Simulation summary

At the r2SCAN+rVV10 level, EuYbI4 (P2/m) shows a unit cell volume of 247.3 Å³ and a number of formula units Z of 1.
According to r2SCAN+rVV10, In3AlAs4 (P-43m) has a conventional cell volume of 229.4 Å³, a number of formula units Z of 1 and a volume per atom of 28.67 Å³.
At the DFT-r2SCAN level, Ta3Mn3N (I41md, tetragonal) shows a volume of the unit cell (Z = 8) of 767.2 Å³.
At the r2SCAN+rVV10 level, NbMo2O8 (C2/m) shows a unit cell volume (22 atoms) of 334.4 Å³.
At the r2SCAN+rVV10 level, Pt2NiAl4 (R-3m, rhombohedral) shows a unit cell volume (hexagonal axes) of 308.1 Å³, a number of formula units Z of 3 and a volume per atom of 14.67 Å³.
At the DFT-PBEsol level, FeCoB2 (Pmn21, orthorhombic) shows a cell volume (Z = 2) of 61.09 Å³ and a volume per atom of 7.637 Å³.
At the DFT (LDA) level, In2Ni (I4/mcm, tetragonal) shows a unit cell volume (12 atoms) of 209.9 Å³.
According to DFT-PBE, Ba2FeNbO6 (P4/mmm, tetragonal) has a conventional cell volume (Z = 1) of 136.8 Å³.
According to r2SCAN+rVV10, RaSeS (P-1) has a cell volume V (6 atoms) of 200.8 Å³.
According to PET-OMAD-S (machine-learned potential), Ca5Cd4Al (P4/mmm, tetragonal) has a conventional cell volume (Z = 1) of 263.5 Å³.
At the DFT-r2SCAN level, Be(OH)2 (P212121) shows a unit cell volume of 145.2 Å³ and a number of formula units Z of 4.
According to SOGGA, WRu2Ni (P4/mmm, tetragonal) has a unit cell volume (4 atoms) of 52.23 Å³.
At the DFT-r2SCAN level, LuGa3 (Pm-3m) shows a cell volume V (Z = 1) of 72.16 Å³.
At the r2SCAN+rVV10 level, Ag3SnTe3 (R-3) shows a unit cell volume (hexagonal axes) of 1130 Å³ and a number of formula units Z of 6.
According to DFT-r2SCAN, ordered NiTe0.5Se0.5 (Cm, monoclinic) has a volume of the unit cell (16 atoms) of 322.7 Å³.
According to DFT-HSE06, TiRhPtPd (P-1, triclinic) has a unit cell volume (Z = 1) of 57.54 Å³ and a volume per atom of 14.39 Å³.
At the PET-OMat-S (machine-learned potential) level, Ti4Ru3 (R-3) shows a unit cell volume (hexagonal axes) of 625.1 Å³ and a number of formula units Z of 6.
At the DFT-PBE level, Li2AgP (P63/mmc, hexagonal) shows a unit cell volume (Z = 2) of 125.7 Å³ and a volume per atom of 15.71 Å³.
At the DFT-r2SCAN level, Zr3CoZn (P4/mmm, tetragonal) shows a conventional cell volume (10 atoms) of 187.3 Å³.
At the DFT (LDA) level, CaBGeP (P4/nmm) shows a cell volume (Z = 2) of 138.1 Å³ and a volume per atom of 17.26 Å³.
According to optB86b-vdW, IrCo7 (Fm-3m, cubic) has a conventional cell volume (32 atoms) of 357.2 Å³ and a volume per atom of 11.16 Å³.
At the MACE-MPA-0 (machine-learned potential) level, ScSi2NbO8 (I-4m2, tetragonal) shows a unit cell volume of 260.1 Å³ and a number of atoms in the cell of 24.
According to DFT-PBEsol, Tl3BrF2 (Cmcm, orthorhombic) has a conventional cell volume of 672.7 Å³ and a number of atoms in the cell of 24.
According to DFT-PBEsol, Sc5Sb4S (Immm, orthorhombic) has a cell volume V of 460.3 Å³, a number of atoms in the cell of 20 and a volume per atom of 23.02 Å³.
At the SevenNet-l3i5 (machine-learned potential) level, MnNi6Zn (P4/mmm) shows a volume of the unit cell of 89.23 Å³, a number of formula units Z of 1 and a volume per atom of 11.15 Å³.
According to DFT-r2SCAN, W (Pm-3n) has a unit cell volume of 129.5 Å³ and a number of atoms in the cell of 8.
According to r2SCAN+SOC, YHfZn4 (P4/mmm) has a cell volume (6 atoms) of 105.9 Å³.
According to r2SCAN+rVV10, KNaNiP (P21/m, monoclinic) has a volume of the conventional unit cell (Z = 2) of 218.6 Å³ and a volume per atom of 27.33 Å³.
According to DFT-PBE, Co2Au2In3Al3 (Pm) has a unit cell volume of 180.0 Å³ and a number of formula units Z of 1.
According to PET-OMAD-S (machine-learned potential), LaBi (Fm-3m) has a unit cell volume (8 atoms) of 286.4 Å³.
At the HISS level, Ti6PdPt (Pm-3, cubic) shows a unit cell volume of 126.0 Å³, a number of formula units Z of 1 and a volume per atom of 15.75 Å³.
According to r2SCAN+rVV10, K3Ni2SbO6 (C2/m, monoclinic) has a unit cell volume (Z = 2) of 301.9 Å³.